formula & space group & case & theory & remark & result \\
\hline
Na2ZnSi2S6 & Cc & - & r2SCAN shifted to the HSE06 gap & - & n(589 nm) at 23° from the a axis 2.13; refractive index along the b axis at 589 nm 2.16; refractive index at 34° from [001] at a wavelength of 589 nm 2.16 \\
TaB$_{3}$ & C2/m, #12 & - & r2SCAN & - & ⟨q$_{Bader}$⟩(Ta) 1.53 e; ⟨q$_{Bader}$⟩(B) -0.51 e \\
ThCr2Si2-type TlCo$_{2}$S$_{2}$ & - & - & r2SCAN & metallic, and in good metals electrons carry most of the heat & K/μ 2.05; longitudinal sound velocity 3.61 km/s; transverse elastic wave velocity v$_{t}$ 1.96 km/s; Debye sound velocity v$_{D}$ 2.19 km/s; Debye temperature θ$_{D}$ 245 K; amorphous limit of the lattice thermal conductivity 0.59 W/mK \\
K$_{6}$CoSe$_{4}$ & P6$_{3}$mc, #186 & - & r2SCAN+rVV10 & - & K-projected ⟨ω$_{ph}$⟩ 115 1/cm; Co-projected ⟨ω$_{ph}$⟩ 158 1/cm; Se-projected ⟨ω$_{ph}$⟩ 110 1/cm \\
Mg$_{2}$CdTe$_{3}$ & Cc, #9 & Al$_{\mathrm{Mg}}$ center, 4a site at (0, 0.08, 0) & r2SCAN+rVV10 with HSE06 band edges & - & unpaired electron number in the q = +1 state 0.00; unpaired electron number in the q = 0 state 1; unpaired electron number in the q = -1 state 0.00 \\
NiTi$_{3}$S$_{6}$ & R$\bar{3}$, #148 & - & r2SCAN & - & real dielectric function ε$_{1}$(633 nm) 4.8; imaginary part of the dielectric function at 633 nm 9.8 \\
PbBi2Te4 on BiOI & - & - & r2SCAN+rVV10 with HSE06 band edges & - & barrier height for electrons going from BiOI to PbBi$_{2}$Te$_{4}$ -0.146 eV \\
scheelite hafnium germanate & - & -1.2% equibiaxial strain in (001) & PBEsol & without LO-TO splitting & highest optical phonon frequency at Γ 790 1/cm \\